First-principles data

[r2SCAN] SrAgAl4Si2 (R-3m): cell volume V (hexagonal axes) = 504.7 Å³, number of atoms in the cell = 24
[PBEsol] SnTiBa2O6 (P4/mmm): cell volume V = 132.9 Å³, number of atoms in the cell = 10
[optB88-vdW] Zn3Pb2S5 (R3m): cell volume V (hexagonal axes) = 770.1 Å³, number of atoms in the cell = 30
[r2SCAN] CuMnVO4 (Cmcm): cell volume V (Z = 4) = 318.9 Å³
[PET-OMat-S (machine-learned potential)] CrTi2N3 (Immm): cell volume V = 111.8 Å³, number of formula units Z = 2, volume per atom = 9.320 Å³
[r²SCAN+rVV10] FeK3Se3 (P21/c): cell volume V (28 atoms) = 835.5 Å³
[HSE06] SnThRb2S4 (P2/m): cell volume V (8 atoms) = 238.1 Å³
[r2SCAN] Ba4Ge3S9Cl2 (P63): cell volume V (36 atoms) = 1031 Å³
[r2SCAN] α-Rb2CO3 (P63/mmc): cell volume V = 221.5 Å³, number of atoms in the cell = 12
[r2SCAN] Zr2Fe3Pd (R-3m): cell volume V (hexagonal axes, 18 atoms) = 279.2 Å³
[EAM (force field)] CoMo2 (I4/mcm): cell volume V (12 atoms) = 171.8 Å³
[r2SCAN] AgK3O (Pm-3m): cell volume V (Z = 1) = 148.2 Å³, volume per atom = 29.65 Å³
[r²SCAN+U] MgFe4P4O16 (P-1): cell volume V = 284.2 Å³, number of formula units Z = 1
[PBEsol] SrHfS3 (P4mm): cell volume V (5 atoms) = 121.3 Å³
[MACE-MPA-0 (machine-learned potential)] Bi3LaSc4O12 (P1): cell volume V = 284.0 Å³, number of atoms in the cell = 20
[r2SCAN] AgSrAsS4 (I-4): cell volume V = 402.8 Å³, number of formula units Z = 2, volume per atom = 28.77 Å³